Simulation summary

| Formula | Space group | Case | Theory | Remark | Result |
|---|---|---|---|---|---|
| Pt10CuNi | Imm2 | - | AM05 | doubtful: it includes the strain energy of another functional's geometry | alloy formation enthalpy from the P-62m parent compounds Pt5Ni and Pt5Cu 2.065 meV atom⁻¹ |
| C13H8BrI2NO | P-1 | - | r2SCAN+rVV10 | - | DOS effective mass md* of the conduction band 7.9 m_e; effective density of states in the conduction band at 300 K 5.5e+20 per cm³; E_CB2 − E_CB1 0.24 eV; valence-band hole effective mass 2.9 m_e; hole DOS mass mdh 4.7 m_e; Nv at 300 K 2.6e+20 per cm³ |
| (0001)-oriented Au4N8Ti11 surface | R-3m | - | GGA-PBEsol | - | surface energy 1.07 J/m² |
| Ba2NiIrIn4 | Amm2 | - | r²SCAN | - | Im ε_inter at ħω = 0.5 eV 61; Im ε_inter at ħω = 0.75 eV 44; Im ε_inter at ħω = 1 eV 31; Im ε_inter at ħω = 1.25 eV 25; Im ε_inter at ħω = 1.5 eV 21; Im ε_inter at ħω = 2 eV 12 |
| B4Fe3Mg | Cmcm | - | r²SCAN | - | plasma frequency ωp 2.17 eV; Fermi velocity vF (rms) 2.44 ×10⁵ m/s; product of resistivity and mean free path 28.1 ×10⁻¹⁶ Ω m²; smallest intraband plasma frequency 1.64 eV; maximum plasma energy ħω_p 2.62 eV; ρλ product along the best axis 19.8 ×10⁻¹⁶ Ω m² |
| HfV2O6 | C2/m | - | r2SCAN+U | - | Hf RMS displacement per axis at 0 K 0.031 Å; V RMS displacement per axis at 0 K 0.036 Å; O RMS displacement per axis at 0 K 0.059 Å |
| FeInRh4Zn2 | P4/mmm | - | r²SCAN | - | Im ε_inter at ħω = 0.5 eV 29; Im ε_inter at ħω = 0.75 eV 24; Im ε_inter at ħω = 1 eV 25; Im ε_inter at ħω = 1.25 eV 27; Im ε_inter at ħω = 1.5 eV 25; Im ε_inter at ħω = 2 eV 24 |
| C8H2Cu2N12O | C2/c | - | r2SCAN+rVV10 | - | distance to the convex hull 391 meV atom⁻¹; E_coh per atom 5.17 eV/atom; mass per unit volume 2.16 g/cm³ |
| Pt4S3Se4Te | Cm | - | SCAN0 | doubtful | calculated widest gap in the density of states around EF 0.986 eV; calculated HOMO-LUMO gap 0.986 eV |
| CoIrW2 | P4/mmm | - | HSE | - | bulk elastic modulus 341 GPa |
| B19 IrW | Pmma | +2.4% [001] uniaxial strain, lateral dimensions fixed | GGA-PBEsol | doubtful | average band velocity magnitude at EF 5.211 10⁵ m/s |
| Hf4NiRh | I422 | - | r²SCAN | - | mean atomic volume 18.5 Å^3/atom |